| formula | space group | method | least direct gap within one spin by G0W0 from HSE06 [eV] | splitting of the conduction edge between the spins by G0W0 from HSE06 [eV] | band gap by G0W0 from HSE06 [eV] | splitting of the valence edge between the spins by G0W0 from HSE06 [eV] | observed |
|---|---|---|---|---|---|---|---|
| InVO3 | Pnma | G0W0 from HSE06 | 2.35 | 0.00 | 2.21 | 0.00 | - |
| post-perovskite Fe2O3 | Cmcm | G0W0 from HSE06 | 2.84 | 0.24 | 2.63 | 0.38 | Fe2O3 (α): band gap = 2.1 eV (approximate, n-type) |